| Formula | Symmetry | Theory | Total magnetic moment per formula unit [μB] |
|---|---|---|---|
| Fe$_{5}$NaO$_{8}$ | No. 166 | r2SCAN+U | 5.00 |
| Li2Fe2WO8 | P1 | r2SCAN+U | 0.00 |